DFT results

[r²SCAN] Sr2Pt4Al3Sn [P-4m2]: strontium electric field gradient (Vzz) = 2.41 ×10²¹ V/m², (Vxx − Vyy)/Vzz at the Sr site = 0.35, unsigned quadrupole coupling constant (QCC) of Sr = 17.7 MHz, position of the highest-frequency peak in the strontium NQR spectrum = 2.93 MHz, tin electric field gradient (Vzz) = -3.75 ×10²¹ V/m², (Vxx − Vyy)/Vzz at the Sn site = 0.00
[r2SCAN+U] Al1 Fe2 O4 [I4̄m2, no. 119] (remark: In frozen waves, with the same functional and other k-points, the mode nearest to the one at 555i cm⁻¹ lies at 453i, so that frequency is doubtful; In frozen waves, with the same functional and other k-points, the mode nearest to the one at 71 cm⁻¹ lies at 145, so that frequency is doubtful; In frozen waves, with the same functional and other k-points, the mode nearest to the one at 170 cm⁻¹ lies at 151, so that frequency is doubtful; In frozen waves, with the same functional and other k-points, the mode nearest to the one at 544 cm⁻¹ lies at 515, so that frequency is doubtful): K = 208 GPa